Computed values

monoclinic NiPdSi2 [#11] / GGA-PBE / cell volume V 109.5 Å³ / number of formula units Z 2
AcMgSi [P4/nmm] / r²SCAN / conventional cell volume (6 atoms) 158.8 Å³
triclinic C17H22B10 [#2] / PET-OMAD-S+D3(BJ) (machine-learned potential) / unit cell volume 854.6 Å³ / number of atoms in the cell 98
monoclinic VNbO5 [#11] / r²SCAN / unit-cell volume (14 atoms) 183.3 Å³
monoclinic TeSe2 [#5] / r²SCAN+rVV10 / unit cell volume 172.9 Å³ / number of atoms in the cell 6
PbCuSeF [P4/nmm] / r²SCAN / unit cell volume 147.4 Å³ / number of atoms in the cell 8
hexagonal ZnCaGe [#194] / r²SCAN / unit cell volume 129.7 Å³ / number of formula units Z 2
monoclinic TcBi2CaO6 [#14] / r²SCAN / cell volume 273.2 Å³ / number of atoms in the cell 20 / volume per atom 13.66 Å³